Computed values

* Bi7 Cl8 O8 Pb1 [P4mm]: HSE06+D3 net moment 0.00 μB per atom
* Cs2 F6 Na1 Np1 [Fm3̄m]: r2SCAN net moment 0.40 μB per atom
* Cu5Hg2BeGe2Te10 [C2]: r2SCAN net moment 0.00 μB per atom
* Ba8MgSn7O16 [Cm]: r2SCANh net moment 0.00 μB per atom
* Ca1 Sc5 V3 [P4/nmm]: r2SCAN net moment 0.00 μB per atom
* Al1 Nb4 Se4 Te4 [F4̄3m]: r2SCAN+rVV10 net moment 0.08 μB per atom
* Al2 Mo3 Si4 [C2]: PBEsol net moment 0.00 μB per atom
* chalcopyrite AgInS2 [I-42d]: HSE06+D3 net moment 0.00 μB per atom